Computed values

crystal, symmetry, case, method, remark, result
Y8GeP3Te4, R-3m, "I substituting for Te (site 1 of 2), 1 in 8", HSE06, -, average DOS within approximately ±0.4 eV of the Fermi level 0.297 states/eV per atom
Cu3Si, #10, keeping the Pt3Si lattice, LDA, -, average DOS within approximately ±0.4 eV of the Fermi level 0.376 states/eV per atom
W6Si3C2N, #3, -, LDA, -, average DOS within approximately ±0.4 eV of the Fermi level 0.475 states/eV per atom
Cr2GaC MAX phase, -, "substitutional mercury impurity at the gallium site, site fraction 1/8", LDA, -, average DOS within approximately ±0.4 eV of the Fermi level 1.036 states/eV per atom; total magnetization of the cell 0.014 Bohr magnetons; maximum local spin moment 0.037 Bohr magnetons
TaNb2Si3C6, #156, keeping the TaTi2Si3C6 lattice, PBEsol+SOC, -, average DOS within approximately ±0.4 eV of the Fermi level 0.300 states/eV per atom
La5Ir2Sb, #69, "substitutional indium impurity at the antimony site, site fraction 1/4", PBEsol, -, average DOS within approximately ±0.4 eV of the Fermi level 0.945 states/eV per atom
Hf3Ir5, #55, -, r2SCAN+rVV10, "doubtful: the average over energy may be far from the value at the Fermi level itself, and can even change the other way", average DOS within approximately ±0.4 eV of the Fermi level 0.383 states/eV per atom
AuCu5, Cmmm, "neutral Au vacancy, 36-atom cell", PBEsol, -, average DOS within approximately ±0.4 eV of the Fermi level 0.308 states/eV per atom